## Al$_8$As$_3$Sb$_5$ (R3m), R3m order with 12% unlike pairs
MACE-MPA-0 (machine-learned potential) results
E$_{rel}$ (reference: R3m ordering, 25% unlike pairs): -0.344 meV/atom